Calculated properties

| Compound | Space group | Functional | Result |
|---|---|---|---|
| Pd8Zn2Zr | C2/m | r²SCAN | mean Bader basin volume (Zr) 12.3 Å³; mean Bader basin volume (Pd) 16.4 Å³; mean Bader basin volume (Zn) 11.5 Å³ |
| BiGe3Sr2Zn4 | P-4m2 | r²SCAN | mean Bader basin volume (Sr) 19.8 Å³; mean Bader basin volume (Zn) 17.7 Å³; mean Bader basin volume (Ge) 26.5 Å³; mean Bader basin volume (Bi) 30.4 Å³ |
| Hf4Pd15Au | P4/mmm | r²SCAN | mean Bader basin volume (Hf) 12.3 Å³; mean Bader basin volume (Pd) 16.5 Å³; mean Bader basin volume (Au) 18.1 Å³ |
| BaIn9Sr2 | R-3m | r²SCAN | mean Bader basin volume (Ba) 30.6 Å³; mean Bader basin volume (Sr) 22.4 Å³; mean Bader basin volume (In) 30.7 Å³ |
| C13H12Cl2N2OZn | P-1 | r²SCAN+rVV10 | mean Bader basin volume (N) 13.3 Å³; mean Bader basin volume (H) 6.6 Å³; mean Bader basin volume (Zn) 11.9 Å³; mean Bader basin volume (C) 10.2 Å³; mean Bader basin volume (O) 14.5 Å³; mean Bader basin volume (Cl) 33.7 Å³ |
| Ca6ClI2N3 | P-3m1 | r²SCAN | mean Bader basin volume (Ca) 13.6 Å³; mean Bader basin volume (N) 22.5 Å³; mean Bader basin volume (I) 39.5 Å³; mean Bader basin volume (Cl) 29.9 Å³ |
| FrSbCl4 | C2/m | r²SCAN+rVV10 | mean Bader basin volume (Fr) 40.9 Å³; mean Bader basin volume (Sb) 20.7 Å³; mean Bader basin volume (Cl) 31.1 Å³ |
| AuCuMg3RhY3 | P-6 | r²SCAN | mean Bader basin volume (Y) 17.2 Å³; mean Bader basin volume (Mg) 8.5 Å³; mean Bader basin volume (Rh) 38.3 Å³; mean Bader basin volume (Cu) 39.1 Å³; mean Bader basin volume (Au) 39.1 Å³ |
| Cu7Ga3La2 | P2/m | r²SCAN | mean Bader basin volume (La) 21.2 Å³; mean Bader basin volume (Cu) 14.6 Å³; mean Bader basin volume (Ga) 17.1 Å³ |
| Cs2AcPu2O7 | I4/mmm | r²SCAN+U | mean Bader basin volume (Cs) 34.8 Å³; mean Bader basin volume (Ac) 21.7 Å³; mean Bader basin volume (Pu) 15.6 Å³; mean Bader basin volume (O) 15.1 Å³ |
| AuB3Pt6 | P1 | r²SCAN | mean Bader basin volume (Pt) 17.0 Å³; mean Bader basin volume (Au) 17.4 Å³; mean Bader basin volume (B) 6.0 Å³ |
| La4MgSn12 | Im-3m | r²SCAN | mean Bader basin volume (La) 24.2 Å³; mean Bader basin volume (Mg) 6.6 Å³; mean Bader basin volume (Sn) 30.4 Å³ |
| Sc2P | Pnma | r²SCAN | mean Bader basin volume (Sc) 13.7 Å³; mean Bader basin volume (P) 28.5 Å³ |
| Y2FeRuSi2 | P-4m2 | r²SCAN | mean Bader basin volume (Y) 17.1 Å³; mean Bader basin volume (Fe) 12.8 Å³; mean Bader basin volume (Ru) 19.1 Å³; mean Bader basin volume (Si) 22.6 Å³ |
| Cu2LaNi | P-1 | r²SCAN | mean Bader basin volume (La) 21.4 Å³; mean Bader basin volume (Ni) 14.8 Å³; mean Bader basin volume (Cu) 16.0 Å³ |
| Y2Co5Ga2 | R-3m | r²SCAN | mean Bader basin volume (Y) 14.8 Å³; mean Bader basin volume (Co) 15.2 Å³; mean Bader basin volume (Ga) 14.8 Å³ |
| CoH6KSr | F-43m | r²SCAN | mean Bader basin volume (K) 18.2 Å³; mean Bader basin volume (Sr) 19.5 Å³; mean Bader basin volume (Co) 11.1 Å³; mean Bader basin volume (H) 9.7 Å³ |
| AgNTi2 | Cmcm | r²SCAN | mean Bader basin volume (Ti) 10.4 Å³; mean Bader basin volume (Ag) 21.4 Å³; mean Bader basin volume (N) 11.4 Å³ |
| BaCl4Cs2 | Pbam | r²SCAN+rVV10 | mean Bader basin volume (Cs) 38.1 Å³; mean Bader basin volume (Ba) 28.2 Å³; mean Bader basin volume (Cl) 38.0 Å³ |
| Na3GaB4O9 | P21/m | r²SCAN | mean Bader basin volume (Na) 8.5 Å³; mean Bader basin volume (Ga) 8.6 Å³; mean Bader basin volume (B) 1.4 Å³; mean Bader basin volume (O) 15.6 Å³ |
| Y3Au3Zn8 | C2/m | r²SCAN | mean Bader basin volume (Y) 15.8 Å³; mean Bader basin volume (Au) 25.6 Å³; mean Bader basin volume (Zn) 16.1 Å³ |
| Hf4N6Zr | Cmcm | r²SCAN | mean Bader basin volume (Hf) 10.7 Å³; mean Bader basin volume (Zr) 11.3 Å³; mean Bader basin volume (N) 12.8 Å³ |
| ScZnGa | P63/mmc | r²SCAN | mean Bader basin volume (Sc) 11.9 Å³; mean Bader basin volume (Zn) 18.2 Å³; mean Bader basin volume (Ga) 21.8 Å³ |
| AgLaPb | P63mc | r²SCAN | mean Bader basin volume (La) 24.4 Å³; mean Bader basin volume (Ag) 25.2 Å³; mean Bader basin volume (Pb) 33.2 Å³ |